DFT results

Calculations on face-centered cubic Co with GGA-PBE yield a volume of the conventional unit cell (4 atoms) of 43.97 Å³ and a volume per atom of 10.99 Å³.
With GGA-PBE, we obtain for InCdRh3Lu (space group #156) a unit-cell volume of 104.5 Å³ and a number of atoms in the cell of 6.
With SevenNet-l3i5+D3(BJ) (machine-learned potential), we obtain for Ge2H7N3O2 (space group #2) a cell volume (28 atoms) of 290.2 Å³.
With r²SCAN, we obtain for W8Ti (space group #148) a cell volume (hexagonal axes) of 427.7 Å³, a number of formula units Z of 3 and a volume per atom of 15.84 Å³.
Calculations on TiIr2Cu (space group P4/mmm) with PET-OMAD-S (machine-learned potential) yield a volume of the conventional unit cell of 53.93 Å³ and a number of formula units Z of 1.
Calculations on AgSc2AsSe2 (space group I-4m2) with PET-OMat-S (machine-learned potential) yield a cell volume V of 339.5 Å³, a number of formula units Z of 2 and a volume per atom of 28.29 Å³.
Calculations on CdMgTe2 (space group #160) with r²SCAN yield a volume of the conventional unit cell (hexagonal axes, 12 atoms) of 414.8 Å³ and a volume per atom of 34.57 Å³.
Calculations on RhW3P2 (space group #189) with r2SCAN+rVV10 yield a unit cell volume of 251.1 Å³ and a number of atoms in the cell of 18.
With r²SCAN, we obtain for SnPtPmLi (space group #216) a volume of the unit cell (Z = 4) of 315.5 Å³.
Calculations on CoF2 (space group Pbca) with r2SCAN+U yield a unit cell volume (24 atoms) of 292.1 Å³.
Calculations on RbPd2P2 (space group P4/mmm) with r²SCAN yield a unit cell volume (5 atoms) of 113.8 Å³ and a volume per atom of 22.77 Å³.
With r²SCAN, we obtain for LaBN2 (space group P-1) a unit-cell volume of 306.2 Å³, a number of atoms in the cell of 24 and a volume per atom of 12.76 Å³.
With GGA-PBEsol, we obtain for GaLiCl4 (space group #82) a unit cell volume of 319.5 Å³, a number of formula units Z of 2 and a volume per atom of 26.62 Å³.
Calculations on Zr2PdNiZn2In2 (space group P-4m2) with HISS yield a unit cell volume of 136.2 Å³ and a number of formula units Z of 1.
Calculations on Pb2FeLiO6 (space group #146) with optPBE-vdW yield a cell volume (hexagonal axes, 30 atoms) of 360.0 Å³.
Calculations on HfZnS3 (space group #167) with DFT-LDA yield a cell volume V (hexagonal axes, Z = 6) of 589.3 Å³ and a volume per atom of 19.64 Å³.
With PET-OMAD-S (machine-learned potential), we obtain for pyrite-type MgSe2 (space group #205) a conventional cell volume (12 atoms) of 264.7 Å³ and a volume per atom of 22.06 Å³.
Calculations on Zn2Mg3Ba (space group #12) with r²SCAN yield a unit cell volume (Z = 4) of 617.0 Å³ and a volume per atom of 25.71 Å³.
Calculations on LaPtGa3 (space group I4mm) with r²SCAN yield a conventional cell volume of 200.5 Å³, a number of formula units Z of 2 and a volume per atom of 20.05 Å³.
Calculations on OsLiO3 (space group #148) with r²SCAN yield a unit-cell volume (hexagonal axes) of 324.6 Å³, a number of atoms in the cell of 30 and a volume per atom of 10.82 Å³.
Calculations on SnHf (space group #166) with MACE-MPA-0 (machine-learned potential) yield a unit cell volume (hexagonal axes) of 135.1 Å³, a number of atoms in the cell of 6 and a volume per atom of 22.52 Å³.
Calculations on CaGe2S3 (space group #139) with DFT-LDA yield a unit-cell volume (Z = 2) of 237.0 Å³ and a volume per atom of 19.75 Å³.
With revPBE, we obtain for half-Heusler SnPtHf a volume of the unit cell (Z = 4) of 264.1 Å³ and a volume per atom of 22.01 Å³.
With r²SCAN, we obtain for PdZrP (space group #194) a conventional cell volume of 100.9 Å³ and a number of formula units Z of 2.